Calculated properties

Hg₂ZnS₃ in P3m1, no. 156 / Stillinger-Weber (force field) / K0 82 GPa
LaGa₂ in P6/mmm, no. 191 / optB88-vdW / electronic density of states near the Fermi level (within about 0.2 eV) 0.554 states/eV per atom / Fermi-surface average of vF 4.457 10⁵ m/s
NaCo2AuO4 in P-6m2 / r2SCAN+U / E_form -1.19 eV per atom
CaF2-type platinum dialuminide, at 3 GPa / EAM (force field) (remark: without LO-TO splitting) / maximum zone-center phonon frequency (no LO-TO splitting) 259 cm⁻¹
Rb2(NO2)Cl in Cm / HSE06+D3 / calculated minimum direct energy gap 4.71 eV / theoretical density 2.74 g cm⁻³ / formation energy with respect to competing phases 11 meV/atom
InBN₂ in P4̄m2, no. 115, +1% biaxial strain in the (001) plane / B3LYP / calculated minimum direct energy gap 2.489 eV
Cr3Si-type V₃Co, on the lattice of V3Ir / PBEsol / net magnetic moment μ 0.00 Bohr magnetons per atom
KCuMoS₄ in I4̄, no. 82 / HSE06 / calculated electronic band gap 1.88 eV
VNi₃B₄ in P6₃/m, no. 176 / PBE / net magnetic moment μ 0.00 Bohr magnetons per atom
CaGaGe in P-6m2 / r²SCAN / E_form -0.57 eV per atom
NdTiNbO6 in P212121 / HSE06 (remark: 4f levels left out) / calculated electronic band gap 4.65 eV
RaLu₂O₄ in Fd3̄m, no. 227 / r2SCAN+rVV10 / G-modulus 31 GPa / Young's modulus E 85.5 GPa
ordered In₀.₅Ga₀.₅Te in I4/mcm, no. 140 / PBE (remark: without LO-TO splitting) / maximum zone-center phonon frequency (no LO-TO splitting) 225 cm⁻¹
TiTaVC₂ in R3m, no. 160 / r²SCAN / mean atomic volume 11.6 Å³/atom
zirconium ditelluride (ZrTe₂), 2D sheet, two layers, turned 180°, Te over a deeper Te / r²SCAN / electronic density of states near the Fermi level (within about 0.2 eV) 0.281 states/eV per atom
SrSe in Fm-3m, on the lattice of SrS / PBEsol / average nearest-neighbor distance ⟨dNN⟩ 2.989 Å / average of the 6 shortest interatomic distances from the Se site 2.989 Å